compound; space group; theory; remark; result
Au3TaSSe3; R3m; GGA-PBEsol; -; "unit cell volume (hexagonal axes, 24 atoms) 638.4 Å³; volume per atom 26.60 Å³"
KSn₂AsBr₂; P-6m2; GGA-PBEsol; -; "unit cell volume 179.8 Å³; number of formula units Z 1; volume per atom 29.96 Å³"
K₄ZrCO₆; Imm2; GGA-PBEsol; -; "unit cell volume (Z = 2) 420.7 Å³; volume per atom 17.53 Å³"
Au₇Ni₃; C2/m; EAM (force field); -; "unit cell volume (Z = 2) 306.4 Å³; volume per atom 15.32 Å³"
TaNb₂Co₂Mo; Cmmm; GGA-PBEsol; -; unit cell volume (Z = 2) 175.1 Å³
PtAl₃; Pm-3m; EAM (force field); -; unit cell volume (Z = 1) 61.62 Å³
Heusler-type Mn₃Si; -; r2SCAN+rVV10; doubtful: the cells may be in different spin or electronic states, so their differences needn't come from the stated change; "unit cell volume 171.7 Å³; number of formula units Z 4"
Pt₂B; P6₃/mmc; GGA-PBEsol; -; "unit cell volume 75.26 Å³; number of formula units Z 2"
AgI₃; R-3m; r²SCAN; -; "unit cell volume (hexagonal axes) 477.8 Å³; number of formula units Z 3"
Ni₄SiGe₃; Pm; PET-OMat-S (machine-learned potential); -; "unit cell volume 106.1 Å³; number of atoms in the cell 8"
Cu₂GaAlS₄; I-4; r2SCAN+rVV10; -; "unit cell volume 292.5 Å³; number of formula units Z 2"
Pb₂TaSnO₆; Fm-3m; MACE-MPA-0 (machine-learned potential); -; unit cell volume (Z = 4) 567.6 Å³
YOH; R-3m; MACE-MPA-0 (machine-learned potential); -; "unit cell volume (hexagonal axes) 230.3 Å³; number of atoms in the cell 18"
Cs₂Li₂Br₃Cl; P4mm; GGA-PBE; -; "unit cell volume 268.2 Å³; number of formula units Z 1"
Pb₂HFBr₂; P-4m2; r2SCANh; -; "unit cell volume 132.8 Å³; number of atoms in the cell 6"
Ba2Cu3O4Cl2; I4/mmm; vdW-DF-cx; -; "unit cell volume (22 atoms) 416.2 Å³; volume per atom 18.92 Å³"
V₆BeAl; Pm-3; GGA-PBE; -; "unit cell volume 104.7 Å³; number of atoms in the cell 8"
LaIr₂Sn₄; Pnma; r²SCAN; -; "unit cell volume 609.6 Å³; number of formula units Z 4"
CaAu2Si2; Fmmm; SevenNet-0 (machine-learned potential); -; unit cell volume (20 atoms) 387.3 Å³
Nb₂Os; I4/mmm; r²SCAN; -; "unit cell volume 100.0 Å³; number of formula units Z 2"
HfSn₇B₄N₄; Cm; r²SCAN; -; unit cell volume (Z = 2) 551.4 Å³
Cs₂PtI₆; Fm-3m; GGA-PBEsol; -; "unit cell volume (36 atoms) 1437 Å³; volume per atom 39.91 Å³"
Ti₃NbAl₄; C2/m; PET-OMAD-S (machine-learned potential); -; "unit cell volume 254.7 Å³; number of formula units Z 2"
Ti₄NiPt; P4/mmm; HSE12s; -; "unit cell volume 90.43 Å³; number of atoms in the cell 6"